DFT results

According to r²SCAN, Cu₅As (#189) has a bare Drude plasma energy of 6.07 eV, a minimum unscreened plasma energy over polarizations of 5.64 eV, a lowest plasmon energy ħω_pl of 16.36 eV, a plasmonic figure of merit −ε′/ε″ at 633 nm of 0.40, a percentage of solar radiation absorbed by an opaque slab of 35 % and a luminous transmittance T_lum for a 10 nm thin film of 21 %.